DFT results

compound & space group & method & result \\
\hline
LaYbS3 & Cmcm & r²SCAN & unit cell volume 479.0 Å³; number of formula units Z 4 \\
orthorhombic Sr$_{2}$PdAuIn$_{4}$ & Amm2 & r²SCAN & unit cell volume 404.2 Å³; number of atoms in the cell 16 \\
YSc4GaN6 & P3m1 & TPSSh & unit cell volume 139.3 Å³; number of atoms in the cell 12; volume per atom 11.61 Å³ \\
monoclinic Nb$_{4}$P$_{4}$Se$_{3}$S & C2 & PET-MAD-S 1.6 (machine-learned potential) & unit cell volume (24 atoms) 410.5 Å³ \\